Crystal, Space group, Functional, Intraband plasma frequency [eV], Fermi velocity v_F (rms) [×10⁵ m/s], Product of electrical resistivity ρ and carrier mean free path λ [×10⁻¹⁶ Ω m²], Lowest free-carrier plasma energy [eV], Highest plasma frequency ω_p in any direction [eV], ρλ along the most favorable axis [×10⁻¹⁶ Ω m²]
La4MgZn2Ga, R-3m, r²SCAN, 2.88, 2.79, 18.2, 2.68, 2.98, 17.2
Sc2NiPtGa4, Amm2, r²SCAN, 4.04, 5.33, 16.9, 3.16, 4.92, 11.6
La8P3Se5, R-3m, r2SCAN+rVV10, 3.38, 5.45, 25.0, 3.09, 3.51, 23.4
YMg4Cu2, Cmmm, r²SCAN, 6.18, 7.75, 10.4, 5.63, 6.46, 9.62
PdCr3Te8, R-3m, r2SCAN+rVV10, 3.36, 5.47, 25.4, 2.41, 3.75, 20.2
Zr3GeN2, P63/mmc, r²SCAN, 4.12, 5.59, 16.8, 3.91, 4.22, 15.6
Yb2Cu2Al, Immm, r²SCAN, 3.49, 3.29, 14.3, 3.12, 4.01, 11.5
CaCuMnSe3, P21/m, r²SCAN, 1.67, 2.12, 40.3, 1.15, 1.93, 31.5
Hf5Ti, Imm2, r²SCAN, 3.03, 3.29, 18.9, 2.95, 3.07, 18.1
ScTaNb2C4, P2/m, r²SCAN, 5.24, 6.47, 12.1, 5.03, 5.42, 11.3
AgZn6Al2, C2/m, r²SCAN, 6.85, 12.0, 13.2, 6.44, 7.28, 11.9
Sc8C3NSe3, R-3m, r²SCAN, 2.43, 3.39, 31.1, 1.70, 2.72, 25.0
AuSb3Se3, P21/m, r2SCAN+rVV10, 5.05, 9.01, 18.6, 4.17, 5.45, 16.1
La2Pd2Si, Immm, r²SCAN, 2.66, 4.52, 32.8, 2.32, 2.98, 28.8
Y2Pt3Al4Si, P-4m2, r²SCAN, 4.63, 5.03, 13.2, 2.46, 5.40, 9.86
Cs3PbNp3S8, R-3m, r2SCAN+rVV10, 0.49, 1.00, 220, 0.03, 0.60, 147